KFeOSe (space group Ima2); r2SCAN; largest atomic moment: 3.28 μB; magnetisation: 0.00 T; lead of parallel spins over the best other order: -509 meV per magnetic atom
Dy4O3Cl6 (space group P-31m, No. 162), temperature: 300, mass of: Cl, mass: 4.0; Boltzmann equation in r²SCAN+rVV10, with Cl's mass set to 4; share of the lattice thermal conductivity that is tunnelling between modes at 300 K by the Boltzmann equation in r2SCAN, with one element's mass changed: 6 %; share of the heat-carrying phonons' scattering that is by four-phonon collisions at 300 K by the Boltzmann equation in r2SCAN, with one element's mass changed: 7 %; free path beyond which half of the heat is carried at 300 K by the Boltzmann equation in r2SCAN, with one element's mass changed: 55.0 nm
CsBrF (space group P4/mmm, No. 123); r²SCAN, for the best-conducting or the mean polarisation; photon energy at which transitions between bands give an ε2 of 1 for the best-conducting or the mean polarisation: 8.10 eV; energy of the lowest plasmon for the best-conducting or the mean polarisation: 3.67 eV
α′-calcium borohydride; r2SCAN; density: 1.05 g/cm³; energy above competing phases: 27 meV/atom; cohesive energy: 3.39 eV/atom [expt.: Ca(BH4)2 (phase not stated): density = 1.069 g/cm³]